At the r²SCAN with spin–orbit coupling level, holes in the valence band of TlP5 (thallium pentaphosphide) (Pmc21) (remark: The undoped crystal's own electrons and holes change the coefficient by 10 μV/K or more up to 10¹⁸ per cm³ at 900 K, and the second set's often at heavier doping and lower temperature too. Those values hang on the gap, and on giving electrons and holes the same relaxation time. r2SCAN usually makes a gap too narrow. HSE06 gives these bands a gap of 1.67 eV) shows a maximum power factor per unit relaxation time (PF/τ) at room temperature of 13 ×10¹⁰ W/(m K² s), a maximum power factor per unit relaxation time (PF/τ) at 600 K of 26 ×10¹⁰ W/(m K² s) and a maximum power factor per unit relaxation time (PF/τ) at 900 K of 32 ×10¹⁰ W/(m K² s).

According to r²SCAN, Na2Lu2B2TeO10 (P21/c) has an ε(0) of 10.

At the HSE level, a N substitutional on Te (NTe) in BiSbTe3 (P2/m) (site 2n at 0.28 0.5 0.36) shows a trap level E_t − E_v (0/-1) of 0.00 eV and a trap depth E_c − E_t (0/-1) of 0.65 eV.

At the r²SCAN with HSE06 band edges level, interstitial Zr (Zr_{i}) in Y4Zr3O12 (P-1) (in the growth that favours it most) shows a formation energy E_f of the defect with charge -2 for a Fermi level at the top of the valence band of 15.37 eV.

At the HSE level, CdAgBi (P63mc) shows a DOS near E_F (about ±0.2 eV) of 0.309 states/eV per atom.

According to r²SCAN+rVV10, Sr2Cu (Pnma) has a mean Bader basin volume V_Bader of Sr of 37.5 Å3 and a mean Bader basin volume V_Bader of Cu of 38.5 Å3.

According to r²SCAN with HSE06 band edges, a C substitutional on O (CO) in B8 baria has a trap level E_t − E_v (-1/-2) of 3.49 eV.

According to r²SCAN+rVV10, NpPo (R-3m) has a Drude plasma frequency of 2.48 eV, a Fermi-surface rms average of v_F of 2.97 ×10⁵ m/s, a ρλ of 25.4 ×10⁻¹⁶ Ω m², a min. plasma freq. of 2.29 eV, an ω_p,max of 2.57 eV and a ρλ along the most favorable axis of 24.5 ×10⁻¹⁶ Ω m².

At the r²SCAN level, BaRuF5 (P21/c) shows an atomic volume of 14 Å³ per atom.

According to r²SCAN, TiPt12In3 (P4/mmm) has a σ_abs/V for a small spherical nanoparticle in water at λ = 400–700 nm of 10 μm²/μm³ and a σ_abs/V for a small spherical nanoparticle in water at λ = 700–1350 nm of 3.0 μm²/μm³.

At the r²SCAN level, La3Co3Ni3As5P (P1) (middle pair) (remark: doubtful: the reference from which the result counts may be unsound) shows a pair interaction energy (negative = attractive) of 0.164 eV.

According to r²SCAN, NdNiAl4 (Cmcm) has a lightness in the CIE L*a*b* color space of 79, a CIELAB a* of 0.00, a CIELAB b* of 0.00 and a CIELAB chroma C* of 0.00.

At the r²SCAN level, amorphous Fe81B10C9 (remark: a learned potential made the glass) shows a density (d) of 7.365 g/cm³, a ⟨CN⟩ of 12.2, an average nearest-neighbor bond length of 2.479 Å and a formation energy relative to the pure elements of 0.121 eV/atom.

According to r²SCAN with HSE06 band edges, a Ga/Si(111) stack has a barrier height Φ_Bn of 0.793 eV and a barrier height Φ_Bp of 0.326 eV. In experiments on Ga on Si, the Schottky barrier for electrons is 0.72 eV (C-V).

At the r²SCAN+rVV10 level, Ca2Y3Se6 (C2/m) shows an electric field gradient (EFG) V_zz at calcium nuclei of -0.15 ×10²¹ V/m², a Ca quadrupolar asymmetry parameter η_Q of 0.25, a Ca quadrupolar coupling constant C_Q (absolute value) of 0.149 MHz and a highest NQR transition frequency for Ca of 0.032 MHz.

At the r²SCAN+rVV10 shifted to the HSE06 gap level, SrCaTe2 (P63/mmc) shows an ordinary refractive index at 589 nm of 2.53 and an index of refraction along c at a wavelength of 589 nm of 2.66.

At the r²SCAN+rVV10 level, Cs12Ag5BiCuV5Te24(0 0 1) (P1) shows a surface energy γ of 0.2 J m⁻².

According to HSE, Hf6CN2 (P-31m) has a formation energy from the elements of -1.1 eV/atom.

According to r²SCAN, Hf4CTe5 (C2/m) has a mean ε2 over 800–2500 nm (interband only, no Drude term) of 13.

At the rVV10 level, an atomically thin sheet of Mo2S3Te (P2/m) (2 layers) shows a cleavage energy of 0.5 J m⁻².

According to r²SCAN+rVV10, CaAu2SnSe4 (I222) has a valence-band density-of-states effective mass of 1.0 m₀, an effective DOS N_v (T = 300 K) of 2.6e+19 per cm³ and an energy offset between the first and second valence bands of 0.58 eV.

According to r²SCAN+U, CsFeIrO6 (P312) has a density of states at the Fermi energy including spin-orbit interaction of 0.32 per eV per atom.

According to r²SCAN, LaAcH6 (R-3m) has an energy above the hull (EAH) of 10 meV/atom, a cohesive energy (E_coh) of 3.35 eV/atom, a theoretical density of 6.68 g/cm³ and a ΔH_f (incl. SOC) of -0.669 eV/atom.

At the r²SCAN+rVV10 level, a monoclinic Co2Al9(001)/h-YInO3(10-10) stack (remark: this method failed a lab check: work of separation) shows a separation work of 2.29 J m⁻².